hybrid DFT (HSE06) predicts that monoclinic ordered CaCu₂Te₁.₅Se₀.₅ (Cm, #8) has a theoretical smallest direct gap of 1.609 eV.

PBE0 predicts that orthorhombic ordered In₀.₇₅Al₀.₂₅Sb₀.₂₅P₀.₅As₀.₂₅ (Ima2, #46) ((001) biaxial strain, ε = -2%) has a theoretical smallest direct gap of 1.365 eV.

evGW@r2SCAN predicts that monoclinic ordered Na₀.₅Li₀.₅AuF₄ (C2/m, #12) ((001) biaxial strain, ε = +1.2%) has a theoretical smallest direct gap of 8.077 eV.

rVV10 predicts that trigonal ordered W₀.₂₅Mo₀.₇₅SeTe (P3m1, #156) has a theoretical smallest direct gap of 0.444 eV.

DFT (r2SCAN) predicts that InGa3P2As2 (Cm) has a theoretical smallest direct gap of 1.147 eV.

hybrid DFT (HSE06) predicts that monoclinic AlGa₂NP₂ (Cm, #8) has a theoretical smallest direct gap of 1.379 eV.

hybrid DFT (HSE06) predicts that monoclinic Ba₂Bi₂O₇ (C2/m, #12) ((010) biaxial strain, ε = -3.6%) has a theoretical smallest direct gap of 2.866 eV.

CAM-B3LYP predicts that cubic Cl₆Fr₂Te (Fm-3m, #225) ((110) biaxial strain, ε = +1.6%) has a theoretical smallest direct gap of 6.338 eV and a median energy of the optical transitions of 12.21 eV.

BEEF-vdW gives monoclinic Ca₅MgSTe₅ (Cm, #8) a theoretical smallest direct gap of 2.193 eV.

MGGAC gives triclinic C₁₅H₁₀O₂ (P-1, #2) (at 4.5 GPa) a theoretical smallest direct gap of 1.821 eV.

RS-DDH+SOC predicts that monoclinic NaRbS₂Zn (C2/c, #15) has a theoretical smallest direct gap of 4.241 eV.

r2SCAN+D3(BJ) gives AgPCO (P21/m) a theoretical smallest direct gap of 1.944 eV.